## SbSeCl (P21/m, no. 11)
r2SCAN+D4 results
calculated direct band gap: 1.62 eV

## Na4ZnPCl3 (P-3m1, no. 164)
r2SCAN+rVV10 results
calculated VBM–CBM gap: 1.87 eV

## CuAl5 (P4/mmm, no. 123)
GGA-PBEsol results
average DOS within approximately ±0.2 eV of the Fermi level: 0.399 states/eV per atom

## LaIr2Al (R-3m, no. 166), pair: Al Ir
a learned potential results
minimum MLIP antisite pair formation energy (cells relaxed with the MLIP, not with DFT): 1.08 eV
ΔE of the lowest-energy other atomic arrangement vs. the reference crystal by machine-learning force field (minimal cells, or any cell if clearly more stable than the reference, MLFF-relaxed and not DFT-relaxed): 68 meV/atom